Calculations on In2SiO5 (space group C2/c, No. 15) with HSE06, of the electrons alone, at long wavelengths yield a double refraction of 0.032 and a refractive index of 1.832.